When Ga2InAs3 (space group C222, No. 21) is calculated with PET-MAD-S 1.6+D3(BJ) (machine-learned potential), the cell volume V (24 atoms) is 581.8 Å³. We ran DFT (r2SCAN) on O3-RhNaO2 and found that its cell volume V (hexagonal axes) is 128.8 Å³ and its number of atoms in the cell is 12. We ran hybrid DFT (HSE06) on AgLi2AsSe2S2 (space group Fmm2, No. 42) and found that its unit cell volume (32 atoms) is 721.3 Å³. When Mg4B6O13 (space group I-43m, No. 217) is calculated with DFT (r2SCAN), the unit cell volume is 418.6 Å³, the number of formula units Z is 2 and the volume per atom is 9.100 Å³. When MnP-type FeAs (space group Pnma) is calculated with DFT (r2SCAN), the conventional cell volume is 112.1 Å³, the number of atoms in the cell is 8 and the volume per atom is 14.01 Å³. When Al6P4SbAs (space group C222) is calculated with GFN1-xTB (tight binding), the cell volume is 526.5 Å³ and the number of atoms in the cell is 24. We ran r²SCAN+rVV10 on BiCuSb2 (space group P-3, No. 147) and found that its unit cell volume is 649.9 Å³ and its number of formula units Z is 6. When β-AgVO3 (space group Cm) is calculated with hybrid DFT (HSE06), the unit cell volume (40 atoms) is 555.2 Å³ and the volume per atom is 13.88 Å³. We ran DFT (r2SCAN) on MoRb2O2F4 (space group Ama2, No. 40) and found that its unit cell volume (Z = 4) is 601.9 Å³ and its volume per atom is 16.72 Å³. When V2WTaGe2 (space group P4mm, No. 99) is calculated with DFT (PBEsol), the unit cell volume is 87.49 Å³, the number of formula units Z is 1 and the volume per atom is 14.58 Å³. When Pb2Al2KCs (space group P4mm, No. 99) is calculated with DFT (PBEsol), the unit cell volume is 202.0 Å³ and the number of formula units Z is 1. We ran r²SCAN+U on FePbF7 (space group C2/c, No. 15) and found that its unit cell volume (Z = 4) is 486.7 Å³. We ran DFT (r2SCAN) on LaYPd2As2O2 (space group P4mm) and found that its volume of the conventional unit cell is 141.8 Å³ and its number of formula units Z is 1. When LiRhPd3Zn3 (space group R-3m) is calculated with DFT (r2SCAN), the conventional cell volume (hexagonal axes, Z = 3) is 323.0 Å³. When Zn4Zr4CdMg3 (space group I4mm, No. 107) is calculated with r²SCAN+SOC, the unit cell volume is 464.9 Å³, the number of formula units Z is 2 and the volume per atom is 19.37 Å³. We ran DFT (r2SCAN) on Sn3TiCa4O12 (space group R-3, No. 148) and found that its volume of the unit cell (hexagonal axes) is 1567 Å³ and its number of formula units Z is 6. When Sn3GeO8 (space group Immm, No. 71) is calculated with SevenNet-l3i5 (machine-learned potential), the unit cell volume is 285.7 Å³ and the number of atoms in the cell is 24. We ran PET-OMAD-S (machine-learned potential) on CsOs2O6 (space group Fd-3m) and found that its unit cell volume is 1041 Å³ and its number of atoms in the cell is 72. When HgZn3Se4 (space group P-43m, No. 215) is calculated with PET-MAD-S 1.6+D3(BJ) (machine-learned potential), the unit cell volume is 191.6 Å³ and the number of atoms in the cell is 8. When Cd5Mg3La2 (space group Amm2, No. 38) is calculated with PET-MAD-S 1.6 (machine-learned potential), the cell volume V is 505.9 Å³ and the number of atoms in the cell is 20. When Al3Co2Mn (space group P4/mmm, No. 123) is calculated with DFT (r2SCAN) (remark: doubtful: the cell isn't fully relaxed), the volume of the unit cell (Z = 1) is 72.09 Å³ and the volume per atom is 12.02 Å³. We ran PET-OMat-S (machine-learned potential) on Al2S3 (space group C2/c) and found that its conventional cell volume is 363.6 Å³ and its number of formula units Z is 4. We ran DFT (r2SCAN) on Rh2Li10H7 (space group Pmm2, No. 25) and found that its unit cell volume is 189.2 Å³, its number of atoms in the cell is 19 and its volume per atom is 9.960 Å³. We ran r²SCAN+rVV10 on C13H12F3IN2 (space group P-1, No. 2) and found that its unit-cell volume is 649.1 Å³, its number of atoms in the cell is 62 and its volume per atom is 10.47 Å³.